Simulation summary

With PBE, we obtain for Hg2BiCl (space group #160) a conventional cell volume (hexagonal axes) of 458.1 Å³ and a number of formula units Z of 3.
With PET-OMat-S (machine-learned potential), we obtain for FeSbTe (space group #14) a volume of the conventional unit cell (Z = 4) of 246.2 Å³.